Calculated properties

At the r²SCAN+rVV10 level, Sr5Te4Se in #139 shows a NN Sr–Se separation of 3.15 angstrom and a NN Sr–Te separation of 3.26 angstrom.